Within HSE, ordered Ba<sub>0.5</sub>Ca<sub>0.5</sub>Mo<sub>2</sub>O<sub>4</sub> [Amm2, orthorhombic] is found to have a computed band gap of 0.00 eV. Within r²SCAN, manganese disulfide (MnS<sub>2</sub>) [Fd-3m, cubic] is found to have an electrons per atom (filled shells, Mn 3d) of 5.2, a band centre from the Fermi level (filled shells, Mn 3d) of -3.75 eV, an electrons per atom (filled shells, S 3p) of 4.6 and a band centre from the Fermi level (filled shells, S 3p) of -3.31 eV. The (14-50) surface of Gd6BiO12 [R-3] (ending in 2 O over Gd6BiO8) was studied in r²SCAN, where its moment within spheres of topmost atoms (Gd) equals 6.77 μB. Within r2SCAN with HSE06 band edges, a missing O atom in double perovskite Sr<sub>2</sub>ScSbO<sub>6</sub> [P2<sub>1</sub>/c, monoclinic] (site 4e at 0.31 0.23 0.03, in the growth that favours it most) (remark: further charges may be stable) is found to have a formation energy with Fermi level in mid gap of 1.44 eV. BaSrNi [P2<sub>1</sub>/m, monoclinic] was studied in r2SCAN+rVV10, where its resistivity times mean free path along worst axis equals 92.3 ×10⁻¹⁶ Ω m². Within r2SCAN+U, BaZnNiF<sub>7</sub> [P2<sub>1</sub>/c, monoclinic] is found to have a field gradient Vzz (Ba) of -6.33 ×10²¹ V/m², a field gradient's asymmetry (Ba) of 0.63, a quadrupole coupling size (Ba) of 36.1 MHz, a highest NQR line (Ba) of 19.2 MHz, a field gradient Vzz (Zn) of 3.19 ×10²¹ V/m² and a field gradient's asymmetry (Zn) of 0.50. Within r2SCAN+U, Ba3Fe3NbSi2O14 [P321] is found to have a nearest neighbours (Si–O) of 1.60 Å, a nearest neighbours (Fe–O) of 1.87 Å, a nearest neighbours (Nb–O) of 1.99 Å and a nearest neighbours (Ba–O) of 2.68 Å. Within r²SCAN, V2MoPt [P4/mmm] is found to have a mean Bader charge (V) of 0.95 e, a mean Bader charge (Mo) of -0.47 e and a mean Bader charge (Pt) of -1.42 e. Within r²SCAN, Sc<sub>2</sub>Mg<sub>3</sub>Pd<sub>4</sub> [P-3m1, trigonal] (remark: elastically unstable) is found to have an elastic constant (C11) of 146 GPa, an elastic constant (C12) of 93.7 GPa, an elastic constant (C13) of 58.9 GPa, an elastic constant (C33) of 154 GPa, an elastic constant (C44) of 17.5 GPa and an elastic constant (C14) of 25.9 GPa. Os2Fe4GaSn [Amm2] (-2.4% biaxial strain in the (010) plane) was studied in GGA-PBEsol, where its lattice constant a equals 4.173 Å, its lattice constant b equals 5.491 Å, its lattice constant c equals 9.108 Å, its density equals 12.61 g/cm³, its mean distance to the nearest neighbour equals 2.528 Å and its shortest distance from Os to its first shell of neighbours equals 2.539 Å. Sr<sub>2</sub>ZnAsN [P2<sub>1</sub>/m, monoclinic] was studied in r²SCAN, where its mean longitudinal polar phonon equals 34 meV. Within r²SCAN, ordered V<sub>2</sub>In<sub>0.5</sub>Ga<sub>0.5</sub>C [P-3m1, trigonal] (2 + 2 superlattice) is found to have a density of 6.826 g/cm³, a mean distance to the nearest neighbour of 2.216 Å, a lattice constant a of 2.969 Å, a lattice constant c of 26.28 Å, a mean distance from Ga to its 12 nearest neighbours of 2.830 Å and a mean distance from In to its 12 nearest neighbours of 2.938 Å. Within r²SCAN, FeCo<sub>5</sub> [P-62m, hexagonal] is found to have an interband ε2 (0.5 eV) of 41, an interband ε2 (0.75 eV) of 27, an interband ε2 (1 eV) of 30, an interband ε2 (1.25 eV) of 25, an interband ε2 (1.5 eV) of 26 and an interband ε2 (2 eV) of 33. Within r2SCAN+U, CdFeSnO<sub>4</sub> [Imma, orthorhombic] is found to have an electrons per atom (filled shells, Sn 5p) of 0.9, a band centre from the Fermi level (filled shells, Sn 5p) of -5.58 eV, an electrons per atom (filled shells, O 2p) of 5.2 and a band centre from the Fermi level (filled shells, O 2p) of -4.20 eV. Within r2SCAN+rVV10, KAg<sub>2</sub>AsCl<sub>6</sub> [R3, rhombohedral] is found to have an electron density of states mass of 1.9 m_e, an effective density of conduction states at 300 K of 6.3e+19 per cm³, a distance to the next conduction band of 0.21 eV, a hole mass of 2.8 m_e, a hole density of states mass of 11 m_e and an effective density of valence states at 300 K of 9.2e+20 per cm³. He hopping between interstitial positions in zinc-blende ZnS (q = 0) was studied in r²SCAN, where its migration barrier (in all three dimensions) equals 0.71 eV. Rh<sub>3</sub>P<sub>2</sub> [P-4m2, tetragonal] was studied in r²SCAN, where its permittivity at 633 nm (ε1) equals 12 and its permittivity at 633 nm (ε2) equals 19. BiNi2SbO6 [R3] was studied in r2SCAN+U, where its bulk over shear modulus equals 2.38, its longitudinal sound speed equals 5.69 km/s, its transverse sound speed equals 2.95 km/s, its mean sound speed equals 3.31 km/s, its Debye temperature equals 431 K and its minimum lattice thermal conductivity equals 1.2 W/(m K). Fr<sub>2</sub>TlMo<sub>3</sub>F<sub>12</sub> [R-3m, rhombohedral] was studied in r2SCAN+U, where its mean spins with what they induce (Mo) equals 3 μB. Within r²SCAN, Ti2TaC3 [P-3m1] is found to have a volume of 10.5 Å³ per atom. Within r²SCAN, CrGeON [Pmc21] is found to have a Neel temperature of 881 K, a mean field temperature of 2390 K, a Curie Weiss temperature of -3050 K, a magnon bandwidth of 268 meV and a fastest magnon speed of 86 km/s. ScTaPd<sub>2</sub>Sn<sub>2</sub> [Pmn2<sub>1</sub>, orthorhombic] was studied in r²SCAN, where its elastic constant (C44) equals 68.8 GPa, its elastic constant (C55) equals 68.8 GPa and its elastic constant (C66) equals 46.5 GPa. Within r²SCAN, MgPtGa [P6<sub>3</sub>/mmc, hexagonal] is found to have a states at the Fermi level per eV per atom of its element (Pt 5d) of 0.20, a states at the Fermi level per eV per atom of its element (Ga 4s) of 0.079 and a states at the Fermi level per eV per atom of its element (Ga 4p) of 0.42. CH4N2Te [P4/nmm] was studied in rev-vdW-DF2, where its shear modulus (Hill average) equals 8.14 GPa, its Young's modulus (Hill average) equals 21.25 GPa, its elastic constant C11 equals 24.35 GPa, its elastic constant C12 equals 8.81 GPa and its elastic constant C13 equals 16.00 GPa. Within r2SCAN+rVV10, SnW2O8 [C2/c] is found to have a shear modulus of 47 GPa and a Young's modulus of 124 GPa. MoCoNi<sub>2</sub> [I-4m2, tetragonal] was studied in r²SCAN, where its states at the Fermi level per eV per atom of its element (Mo 4d) equals 0.84, its states at the Fermi level per eV per atom of its element (Co 3d) equals 0.51 and its states at the Fermi level per eV per atom of its element (Ni 3d) equals 0.50. Within GGA-PBEsol, copper chromium diselenide (CuCrSe<sub>2</sub>) [R3m, rhombohedral] is found to have a lowest optical phonon at the zone centre (negative if imaginary) of 81.82 cm⁻¹. V2Se3S [P-6m2] was studied in r2SCAN+rVV10, where its energy of formation equals -0.89 eV per atom. Within r2SCAN+rVV10, C<sub>8</sub>H<sub>8</sub>O [P2<sub>1</sub>/c, monoclinic] is found to have an electron density of states mass of 2.6 m_e, an effective density of conduction states at 300 K of 1.1e+20 per cm³, a distance to the next conduction band of 0.10 eV, a hole density of states mass of 24 m_e, an effective density of valence states at 300 K of 2.9e+21 per cm³ and a distance to the next valence band of 0.00 eV. Within r²SCAN, TiPtGa<sub>2</sub> [P4/mmm, tetragonal] is found to have a nearest neighbours (Pt–Ga) of 2.76 Å and a nearest neighbours (Ti–Ga) of 2.76 Å. FeIr<sub>3</sub> [Pm-3m, cubic] (at 600 K) was studied in r²SCAN, where its cubic forces at classical thermal displacements percent of harmonic equals 22, its four phonon percent of heat carrying phonons scattering equals 17 and its tunnelling percent of conductivity equals 5. ordered KTa<sub>0.5</sub>Nb<sub>0.5</sub>O<sub>3</sub> [Fm-3m, cubic] was studied in HSE, where its computed band gap equals 3.15 eV. Measurements on KTa0.5Nb0.5O3 (alloy) find a band gap of 3.6 eV.